Ba<sub>3</sub>Cs<sub>2</sub>S<sub>4</sub> (C2/m, No. 12) / r2SCAN+rVV10 / volume of the conventional unit cell 719.3 Å³ / number of formula units Z 2
Cl<sub>8</sub>PbTl<sub>6</sub> (R-3, No. 148) / r2SCAN+rVV10 / volume of the conventional unit cell (hexagonal axes) 1408 Å³ / number of atoms in the cell 45
BiGaSe<sub>2</sub> (R-3m, No. 166) / DFT-PBEsol / volume of the conventional unit cell (hexagonal axes, Z = 3) 300.3 Å³
InGa2N2Sb (P1) / DFT-r2SCAN / volume of the conventional unit cell (6 atoms) 103.8 Å³